DFT results

tetragonal Sc₄Ir₅Ga intermetallic (P4/mmm); r2SCAN meta-GGA; shear modulus μ 77.3 GPa; Young's modulus 204 GPa; Poisson coefficient 0.32; density 12.6 g/cm3; hydrostatic bulk modulus 191 GPa; universal elastic anisotropy index 0.55